DFT results

r²SCAN+rVV10 predicts that BSb [P6̄m2, #187] has a unit cell volume of 93.05 Å³, a number of atoms in the cell of 4 and a volume per atom of 23.26 Å³. MACE-MPA-0 (machine-learned potential) gives Eu₂Pd₃ [Immm, #71] a cell volume V (10 atoms) of 231.7 Å³. HSE06 predicts that double perovskite Rb₂AgSbCl₆ has a unit cell volume of 1228 Å³ and a number of atoms in the cell of 40. r²SCAN+D3(BJ) predicts that Ga₅N₂As₃ [R3m, #160] has a cell volume (hexagonal axes, 30 atoms) of 530.6 Å³. PET-OMAD-S (machine-learned potential) gives Hf3WC4 [Pm-3m] a unit cell volume (Z = 1) of 92.83 Å³ and a volume per atom of 11.60 Å³. r2SCAN gives FeCo₄Pd₆Cu [Pmm2, #25] a unit-cell volume (Z = 1) of 160.4 Å³. r²SCAN+rVV10 gives cubic perovskite SrFeO₃ [Pm3̄m, #221] a unit cell volume of 55.52 Å³, a number of atoms in the cell of 5 and a volume per atom of 11.10 Å³. r2SCAN predicts that Pr2Sn2O7 [Fd-3m] has a cell volume V (Z = 8) of 1215 Å³. r²SCAN+rVV10 predicts that Sc₂GaAl₃N₆ [P3m1, #156] has a volume of the conventional unit cell of 113.3 Å³ and a number of atoms in the cell of 12. PBEsol predicts that CrRu2MoN4 [P3m1] has a unit-cell volume of 74.25 Å³, a number of formula units Z of 1 and a volume per atom of 9.281 Å³. HSE06 predicts that double perovskite Ba₂ZnMoO₆ has a unit cell volume (40 atoms) of 531.2 Å³. r2SCAN gives Gd₆AuBi₂ [P6̄2m, #189] a volume of the conventional unit cell of 266.9 Å³ and a number of atoms in the cell of 9.